Simulation summary

r²SCAN gives La2Y3Pd2 intermetallic in C2/m a 44 component of the elastic stiffness tensor in Voigt notation of 25.4 GPa, a 55 component of the elastic stiffness tensor in Voigt notation of 18.2 GPa, a 66 component of the elastic stiffness tensor in Voigt notation of 19.9 GPa, a 15 component of the elastic stiffness tensor in Voigt notation of 1.9 GPa, a 25 component of the elastic stiffness tensor in Voigt notation of 0.0 GPa and a 35 component of the elastic stiffness tensor in Voigt notation of -3.8 GPa. r²SCAN+rVV10 predicts that the monoclinic MgWO4(110)/pyrochlore Gd2Ti2O7(110) interface has a work per unit area to separate the interface into two free surfaces of 1.04 J/m2, a shortest interatomic distance across the interface of 1.79 Å and an interfacial dipole energy of 1.21 eV. r²SCAN+rVV10 predicts that β-CsBiS2 in P21/c has a hole effective mass at 2° from the normal to the ab plane of 1.1 m_e, a hole effective mass along b of 2.2 m_e and a hole effective mass mh* at 2° from [100] of 5.4 m_e. r²SCAN+rVV10 predicts that Sc2V3Sb4 (scandium vanadium antimonide) in I4/mmm has a calculated Eg of 0.00 eV.